First-principles data

When Zr2NbPd (space group P4/mmm) is calculated with DFT-r2SCAN, the cell volume V is 77.33 Å³, the number of atoms in the cell is 4 and the volume per atom is 19.33 Å³.

When Ir2Co3Si10 (space group R-3m) is calculated with PET-OMat-S (machine-learned potential), the cell volume V (hexagonal axes, 45 atoms) is 629.8 Å³ and the volume per atom is 13.99 Å³.